First-principles data

Task: estimate the PBE+U result for Ag3MnO3 (space group P4_2/mnm).
Answer: unit cell volume 405.7 Å³, number of formula units Z 4 and volume per atom 14.49 Å³

Task: estimate the r2SCAN+rVV10 result for Ag2InAlSe4 (space group I-4).
Answer: unit cell volume 414.4 Å³ and number of atoms in the cell 16

Task: estimate the r2SCAN meta-GGA result for BaTiPb2O6 (space group P4mm).
Answer: cell volume V 147.0 Å³ and number of formula units Z 1

Task: estimate the MACE-MPA-0 (machine-learned potential) result for BaCa2MgSnSiO8 (space group P3).
Answer: volume of the unit cell 196.1 Å³ and number of formula units Z 1

Task: estimate the r2SCAN meta-GGA result for HfRu2Cu (space group P4/mmm).
Answer: unit cell volume 58.25 Å³, number of formula units Z 1 and volume per atom 14.56 Å³

Q: What does r2SCAN meta-GGA give for Ir2GeSi (space group Pmm2)?
A: The conventional cell volume is 56.84 Å³, the number of atoms in the cell is 4 and the volume per atom is 14.21 Å³.

Q: What does PET-MAD-S 1.6 (machine-learned potential) give for In2GaSb3 (space group C2/c)?
A: The unit cell volume (Z = 4) is 637.9 Å³ and the volume per atom is 26.58 Å³.

Q: What does r2SCAN meta-GGA give for RhCo2Pt2 (space group C2/m)?
A: The volume of the unit cell (10 atoms) is 135.4 Å³.

Task: estimate the r2SCAN+rVV10 result for AgCuZrTe3 (space group C2/m).
Answer: unit cell volume (Z = 4) 637.2 Å³

Q: What does PBE+D3 give for InAlAsSb (space group Pmm2)?
A: The volume of the unit cell (4 atoms) is 116.9 Å³.

Q: What does rev-vdW-DF2 give for ZrHfCl6 (space group P-31m)?
A: The unit cell volume is 207.1 Å³, the number of atoms in the cell is 8 and the volume per atom is 25.89 Å³.

Q: What does r2SCAN meta-GGA give for wurtzite-derived CdGeN2?
A: The volume of the unit cell is 210.6 Å³ and the number of formula units Z is 4.

Q: What does SevenNet-0 (machine-learned potential) give for InSn2NbO6 (space group P4/mmm)?
A: The unit cell volume (Z = 1) is 142.5 Å³.

Task: estimate the r2SCAN meta-GGA result for ThMo2Si2C (space group P4/mmm).
Answer: unit cell volume (6 atoms) 96.06 Å³ and volume per atom 16.01 Å³

Task: estimate the LAK result for KAsF6 (space group R-3).
Answer: unit cell volume (hexagonal axes, Z = 3) 311.0 Å³

Task: estimate the DFT (PBEsol) result for hcp Li (space group P6_3/mmc).
Answer: cell volume 40.41 Å³, number of atoms in the cell 2 and volume per atom 20.21 Å³

Task: estimate the PET-OMat-S (machine-learned potential) result for La2Ru3CoPb4 (space group P-4m2).
Answer: cell volume V 237.7 Å³ and number of formula units Z 1

Q: What does PET-MAD-S 1.6 (machine-learned potential) give for NaSrP (space group P-62m)?
A: The volume of the conventional unit cell (Z = 3) is 227.6 Å³.

Task: estimate the PET-MAD-S 1.6 (machine-learned potential) result for NaLuTe2 (space group R-3m).
Answer: volume of the unit cell (hexagonal axes) 362.1 Å³, number of formula units Z 3 and volume per atom 30.18 Å³

Q: What does TM give for NaDyS2 (space group R-3m)?
A: The unit cell volume (hexagonal axes) is 262.8 Å³, the number of formula units Z is 3 and the volume per atom is 21.90 Å³.

Q: What does MS2 give for CdSe (space group Fm-3m)?
A: The volume of the unit cell is 181.9 Å³ and the number of atoms in the cell is 8.

Q: What does r2SCAN meta-GGA give for SrPt3Ag2 (space group P6/mmm)?
A: The cell volume V is 117.1 Å³ and the number of atoms in the cell is 6.

Task: estimate the r2SCAN meta-GGA result for TlPbLaSe6 (space group I422).
Answer: unit cell volume 1027 Å³ and number of formula units Z 4

Task: estimate the HSE06 hybrid DFT result for IrRhPt10 (space group I4/mmm).
Answer: unit cell volume 357.6 Å³ and number of atoms in the cell 24